Computed values

Compound & Symmetry & Case & Theory & Remark & Result \\
\hline
BaCu4Te3 & Cmcm & - & r2SCAN & - & ρ 6.79 g/cc \\
rhombohedral GaSi4Te & R3m & - & r2SCAN+D4 & - & energy barrier for interlayer sliding 1.07 meV Å⁻² \\
triclinic Rb31SrLaTi7O32 & P1 & - & r2SCANh & - & cell volume per atom 21.8 Å^3/atom \\
CuGaS2(101) on top of CuAlS2(101), lattice match 3 & - & - & HSE06 & this method missed its lab check & barrier height for holes going from the film to the substrate 0.24 eV; barrier height for electrons going from the substrate to the film -0.70 eV \\
Ba3HfTi2O9 & P-3m1 & - & r2SCAN & - & pressure derivative of the band gap 16.8 meV/GPa; computed ∂Eg/∂(ln V) -2.97 eV; computed hydrostatic deformation potential of the lowest direct gap (dE/d ln V) -1.97 eV; bulk modulus under hydrostatic loading 176 GPa \\
tetragonal Y4MgSi3 & I4/mcm & - & r2SCAN & - & E_form -0.74 eV per atom \\
Ti2Cu3Al3 & Pmmm & - & r2SCAN & - & reflectivity at 450 nm 43 %; reflectivity at 550 nm 44 %; reflectivity at 633 nm 47 %; reflectivity at 650 nm 48 % \\
BaCaSiS4 & P21/m & - & r2SCAN+rVV10 & - & mean atoms-in-molecules (AIM) basin volume for Ba 26.6 Å³; mean atoms-in-molecules (AIM) basin volume for Ca 13.7 Å³; mean atoms-in-molecules (AIM) basin volume for Si 5.3 Å³; mean atoms-in-molecules (AIM) basin volume for S 31.4 Å³ \\
tetragonal SrAg2V4O12 & P4/nbm & - & r2SCAN & - & average self-force constant of Ag 54 N/m; average self-force constant of Sr 112 N/m; average self-force constant of V 748 N/m; average self-force constant of O 242 N/m \\
monoclinic Ba2CaMoO6 & C2/m & - & HISS & - & minimum optical phonon frequency ω_min at the Γ point (imaginary modes negative) 19.37 1/cm \\
orthorhombic Ba3Ti2O7(250) surface & Fmm2 & BaO2 (out of Ba3Ti2O7) termination above BaTiO2 (out of Ba3Ti2O7), Ba2TiO5 (out of Ba3Ti2O7), Ba2Ti2O5 (out of Ba3Ti2O7) and Ba3Ti2O7, from the bulk band edges & r2SCAN & - & surface ionization potential 4.82 eV \\
B6As(01-12) with a B6P(01-12) overlayer & - & - & r2SCAN+rVV10 & - & interface separation energy 5.35 J/m^2; shortest distance across the interface 1.76 angstrom; potential step due to the interface dipole 0.101 eV \\
orthorhombic Hf(CN2)2 & Pbcn & holes in the valence band & HSE06+SOC & - & S (900 K, doping 1e+18 cm⁻³) 717 μV/K; S (900 K, doping 1e+19 cm⁻³) 518 μV/K; S (900 K, doping 1e+20 cm⁻³) 322 μV/K; S (900 K, doping 1e+21 cm⁻³) 139 μV/K \\
orthorhombic Sr2ZnO3 & Pnma & holes in the valence band & HSE06+SOC & - & maximum power factor per unit relaxation time (PF/τ) at 300 K 9.5 ×10¹⁰ W/(m K² s); maximum power factor per unit relaxation time (PF/τ) at 900 K 22 ×10¹⁰ W/(m K² s) \\
trigonal BaRuAsO6 & P312 & - & r2SCAN & not the ground state; without LO-TO splitting & top zone-centre optical mode 711 1/cm \\
Cmcm ZrSi2(010) on F-43m HoAuSn(110) & - & - & r2SCAN+rVV10 & this method failed a lab check: work of separation & interface separation energy 2.53 J/m^2 \\